According to PET-OMAD-S (machine-learned potential), Ga4PAs2Sb in Cm has a unit-cell volume of 373.7 Å³, a number of formula units Z of 2 and a volume per atom of 23.35 Å³.
According to DFT-PBEsol, Co₃Cr₂Ni₃S₈ in F222 has a unit-cell volume of 1054 Å³ and a number of atoms in the cell of 64.
At the DFT-PBEsol level, AuC₂InTi₄ in P6̄m2 shows a unit-cell volume of 112.6 Å³ and a number of formula units Z of 1.
According to rVV10, PtS₂Se₂Zr in Pm has a unit-cell volume of 135.1 Å³ and a number of atoms in the cell of 6.